Ag2SiS3 (space group P21/c) by r2SCAN+D4 → cell volume V (Z = 4) 504.5 Å³, volume per atom 21.02 Å³